Simulation summary

orthorhombic Ba4PdZn3 [Pmm2], Va_Pd^{×}, 32-site supercell, all Δμ = 0 relative to the elemental phases | r²SCAN | ΔE_f: 1.6 eV
monoclinic silicon(IV) oxide [Cc] | GGA-PBEsol (remark: doubtful) | hole effective mass (harmonic mean over directions): 2.510 m₀
cubic YbPdH3 [Pm-3m] | r²SCAN | unscreened Drude plasma energy: 4.31 eV | lowest plasmon excitation energy: 14.70 eV | solar absorptivity of the opaque material: 40 % | luminous transmittance of a 10 nm thick film: 57 % | mean imaginary part of the interband dielectric function from 800 to 2500 nm: 29
orthorhombic BaCuScTeSe2 [Cmcm] | r2SCAN+rVV10 and r2SCAN | dimensionless Fröhlich coupling strength for electrons: 1.73 | electron polaron stabilization energy: 39 meV | polaronic electron mass: 1.1 m₀ | Fröhlich electron-phonon coupling parameter for holes: 1.28 | stabilisation energy of the hole polaron: 28 meV | h⁺ polaron eff. mass: 0.51 m₀
orthorhombic Hf2RuRh [Pmma] | r²SCAN | electric field gradient (EFG) V_zz at ruthenium nuclei: 0.55 ×10²¹ V/m² | asymmetry parameter of the electric field gradient at Ru: 0.58 | absolute value of the nuclear quadrupole coupling constant of ruthenium: 6.10 MHz | highest-frequency Ru NQR line: 1.73 MHz | electric field gradient (EFG) V_zz at rhodium nuclei: 0.98 ×10²¹ V/m² | asymmetry parameter of the electric field gradient at Rh: 0.27
orthorhombic RuAsP [Pmn21], Va_P | r2SCAN with HSE06 band edges | (1-/2-) thermodynamic transition level above the valence band edge: 0.95 eV | (1-/2-) thermodynamic transition level below the conduction band edge: 0.05 eV
tetragonal Ti4TaAl5 [P4/mmm] | r²SCAN | minimum Al–Al interatomic distance: 2.82 angstrom | minimum Ta–Ta interatomic distance: 2.82 angstrom | minimum Ti–Ti interatomic distance: 2.82 angstrom
orthorhombic Cu2AsS3 [Cmc21] | r²SCAN | ρλ product along the least favorable axis: 39.3 ×10⁻¹⁶ Ω m²